crystal & symmetry & method & result \\
\hline
GeSi3C3Sn & P3m1 & GFN1-xTB (tight binding) & unit-cell volume (Z = 1) 111.9 Å³ \\
A15 Nb$_{3}$Si & - & SevenNet-0 (machine-learned potential) & cell volume V 135.4 Å³; number of atoms in the cell 8; volume per atom 16.93 Å³ \\
MgYPdAu & F-43m & OFR2 & cell volume 308.2 Å³; number of formula units Z 4; volume per atom 19.26 Å³ \\
orthorhombic Nd$_{2}$Te$_{5}$ & Cmcm & r²SCAN+D4 & cell volume (Z = 4) 875.3 Å³ \\
C40 NbSi$_{2}$ & P6$_{2}$22 & PET-OMAD-S (machine-learned potential) & volume of the unit cell (9 atoms) 129.6 Å³ \\
triclinic Co$_{3}$Li$_{4}$O$_{7}$ & P$\bar{1}$ & r²SCAN+U & cell volume V 222.6 Å³; number of formula units Z 2 \\
rhombohedral ZnCN$_{2}$ & R$\bar{3}$m & HSE06 hybrid DFT & cell volume (hexagonal axes, 12 atoms) 129.1 Å³ \\
orthorhombic FeV$_{2}$Si & Ama2 & r2SCAN meta-GGA & conventional cell volume 192.8 Å³; number of formula units Z 4 \\
trigonal RuNiCo & P3m1 & SevenNet-0 (machine-learned potential) & unit cell volume 36.52 Å³; number of formula units Z 1 \\
tetragonal AgCs$_{2}$F$_{6}$ & I4/mmm & r²SCANh & unit-cell volume 370.3 Å³; number of formula units Z 2 \\
GaAl3SbPAs2 & Amm2 & r²SCAN+D3(BJ) & unit cell volume 374.4 Å³; number of formula units Z 2 \\
orthorhombic CsGeH$_{3}$ & Pnma & r2SCAN meta-GGA & unit cell volume 433.6 Å³; number of formula units Z 4 \\
monoclinic Mn$_{2}$U$_{2}$C$_{3}$ & C2/m & r2SCAN meta-GGA & cell volume (Z = 2) 169.8 Å³ \\
orthorhombic Al$_{3}$Pt$_{4}$Ti & Pmma & r2SCAN meta-GGA & conventional cell volume 235.4 Å³; number of formula units Z 2; volume per atom 14.71 Å³ \\
monoclinic La$_{3}$Te$_{2}$O & C2/m & HSE06 hybrid DFT & cell volume V 326.3 Å³; number of atoms in the cell 12 \\
orthorhombic Hg$_{3}$S$_{2}$Se & Immm & vdW-DF3-opt2 & volume of the unit cell (Z = 2) 263.7 Å³ \\
monoclinic Bi$_{3}$LaGe$_{3}$Se$_{3}$S$_{9}$ & Cc & r2SCAN meta-GGA & unit-cell volume (76 atoms) 1926 Å³ \\
orthorhombic ordered Hf$_{0.25}$Ti$_{0.75}$O$_{2}$ & Immm & PBE+U & volume of the unit cell (48 atoms) 548.4 Å³; volume per atom 11.42 Å³ \\
orthorhombic CoCuKSe$_{2}$ & Cccm & DFT (PBE) & cell volume 433.2 Å³; number of formula units Z 4; volume per atom 21.66 Å³ \\
trigonal Ga$_{3}$ZnY$_{2}$ & P3m1 & r2SCAN meta-GGA & volume of the conventional unit cell (Z = 1) 120.9 Å³ \\
monoclinic CuCo & C2 & WC & volume of the conventional unit cell (16 atoms) 174.5 Å³ \\
monoclinic SnGeSb$_{2}$SeTe$_{4}$ & Cm & PET-OMat-S (machine-learned potential) & cell volume (18 atoms) 590.3 Å³; volume per atom 32.79 Å³ \\
cubic ZnPtRhY & F$\bar{4}$3m & r2SCAN meta-GGA & unit cell volume (Z = 4) 272.5 Å³ \\
Mg2SeS & P-4m2 & r2SCAN meta-GGA & unit cell volume (4 atoms) 97.72 Å³ \\
antiperovskite SnSc$_{3}$C & - & PET-OMAD-S (machine-learned potential) & unit-cell volume (5 atoms) 89.87 Å³ \\
hexagonal AlTe & P6$_{3}$/mmc & r²SCAN+D3(BJ) & volume of the unit cell 116.6 Å³; number of atoms in the cell 4 \\
YScAl2N4 & P2/m & PET-OMat-S (machine-learned potential) & volume of the unit cell 86.25 Å³; number of formula units Z 1 \\
tetragonal HfGeTe & P4/nmm & r2SCAN meta-GGA & unit-cell volume (Z = 2) 128.8 Å³ \\
orthorhombic NbTiHfC$_{3}$ & Imm2 & r2SCAN meta-GGA & unit-cell volume 135.6 Å³; number of formula units Z 2 \\
cubic RhHf & Pm$\bar{3}$m & LAK & unit cell volume (2 atoms) 35.76 Å³ \\
Co2Ni2Pb3Sb9 & Cm & DFT (PBE) & unit-cell volume 794.6 Å³; number of formula units Z 2 \\
KGdZnSe3 & Cmcm & r²SCAN+rVV10 & cell volume V (Z = 4) 651.1 Å³ \\